Computed values

Ce3Sn5 [No. 63] by r2SCAN → abs(m_spin) on Ce (SOC) 1.01 μB, total spin moment (SOC included) 3.39 μB per formula unit
Rb2KYbF6 [No. 14] by r2SCAN → abs(m_spin) on Yb (SOC) 0.89 μB, total spin moment (SOC included) 0.92 μB per formula unit
CoPt9Zn2 [No. 123] by r2SCAN → abs(m_spin) on Co (SOC) 2.31 μB
AcCrPoO6 [P-31c] by r2SCAN → abs(m_spin) on Cr (SOC) 2.17 μB
Zn2Ta2VO8 [C2/c] by r2SCAN+U → abs(m_spin) on V (SOC) 2.19 μB
CmPt2 [No. 227] by r2SCAN → size of the spin moment μS per curium atom with spin-orbit interaction included 6.70 μB
GdAuGe [No. 186] by r2SCAN → abs(m_spin) on Gd (SOC) 7.04 μB
Sr3Pa2PuAs6 [No. 12] by r2SCAN+rVV10 → abs(m_spin) on Pa (SOC) 0.27 μB, abs(m_spin) on Pu (SOC) 4.64 μB, total spin moment (SOC included) 5.58 μB per formula unit
LaEuTe2 [No. 166] by r2SCAN+rVV10 → abs(m_spin) on Eu (SOC) 6.85 μB
Cs2PuV3F12 [No. 12] by r2SCAN+U → abs(m_spin) on Pu (SOC) 4.20 μB
Pb4VSb3O13 [Cm] by r2SCAN+U → abs(m_spin) on V (SOC) 1.53 μB
Tl2MoSCl5 [I4mm] by r2SCAN+U+rVV10 → abs(m_spin) on Mo (SOC) 0.97 μB, abs(m_spin) on S (SOC) 0.28 μB
MnIr4 [No. 87] by r2SCAN → abs(m_spin) on Mn (SOC) 3.51 μB
Ca2SnRuO6 [P21/c] by r2SCAN → abs(m_spin) on Ru (SOC) 1.13 μB
UReB4 [No. 65] by r2SCAN → abs(m_spin) on U (SOC) 1.01 μB
Hf2FePd9 [No. 123] by r2SCAN → abs(m_spin) on Fe (SOC) 3.66 μB
K2U(PO4)2 [No. 147] by r2SCAN+U → abs(m_spin) on U (SOC) 1.61 μB, total spin moment (SOC included) 1.90 μB per formula unit
Ti3PdPt2In2Al [Amm2] by r2SCAN → abs(m_spin) on Ti (SOC) 0.56 μB
FeAuSn2 [No. 164] by r2SCAN → abs(m_spin) on Fe (SOC) 2.65 μB
MnCo2AuN [P4/mmm] by r2SCAN → abs(m_spin) on Mn (SOC) 3.20 μB, abs(m_spin) on Co (SOC) 1.62 μB, total spin moment (SOC included) 6.91 μB per formula unit
FePuF5 [No. 15] by r2SCAN+U → abs(m_spin) on Fe (SOC) 3.43 μB, abs(m_spin) on Pu (SOC) 4.22 μB
BaCuFeCmO5 [No. 99] by r2SCAN+U → abs(m_spin) on Cu (SOC) 0.50 μB, abs(m_spin) on Fe (SOC) 3.69 μB, size of the spin moment μS per curium atom with spin-orbit interaction included 6.28 μB
CuIr2O6 [No. 136] by r2SCAN → abs(m_spin) on Cu (SOC) 0.79 μB
TlPuO(AsO4) [No. 15] by r2SCAN+U → abs(m_spin) on Pu (SOC) 3.32 μB, total spin moment (SOC included) 3.85 μB per formula unit